Computed values

Compound & Symmetry & System & Theory & Remark & Result \\
\hline
Ni17Y2 & R-3m & - & r2SCAN & - & Y-site Vzz 2.67 ×10²¹ V/m²; Y-site field-gradient asymmetry parameter 0.00 \\
Hg2IF & P-42_1m & - & r2SCAN+rVV10 & - & magnetization M 0.00 μB per atom \\
K2Y4Cu4Se9 & C2/m & - & r2SCAN & - & square root of the per-axis mean-square displacement (MSD) of K at 298 K 0.144 Å; square root of the per-axis mean-square displacement (MSD) of Y at 298 K 0.092 Å; square root of the per-axis mean-square displacement (MSD) of Cu at 298 K 0.128 Å; square root of the per-axis mean-square displacement (MSD) of Se at 298 K 0.095 Å \\
Pb3Li2Br8 & C2/m & - & r2SCAN+SOC & - & r2SCAN-calculated gap including spin-orbit effects 2.77 eV \\
SrEuAu2Sb2 & P-3m1 & - & r2SCAN+rVV10 & - & Sb 5s-band center vs. EF (occupied states) -10.14 eV; Sb 5p orbital occupancy per atom 4.1; Sb 5p-band center vs. EF (occupied states) -3.22 eV \\
In4HfTe4 & R-3 & - & r2SCAN+rVV10 & - & In 5s orbital occupancy per atom 1.7; DOS-weighted average of E − E_VBM over occupied In 5s states -3.93 eV; In 5p orbital occupancy per atom 1.3; Hf 5d orbital occupancy per atom 2.8; Te 5s orbital occupancy per atom 1.7; DOS-weighted average of E − E_VBM over occupied Te 5s states -11.24 eV \\
Au4Sr2Ba & Immm & - & r2SCAN & - & spectral extent of optical hyperbolicity 0.00 eV; absorptive part ε2 of the interband dielectric function averaged from 800 to 2500 nm 19 \\
alpha-quartz SiO2 & P3_221 & carbon–nitrogen defect pair (CSi–NO) & r2SCAN & the host may rearrange around C_Si–N_O(+1) & association energy ((C_Si–N_O)^{•} formed from C_Si^{×} + N_O^{•}, positive means attraction) 1.49 eV \\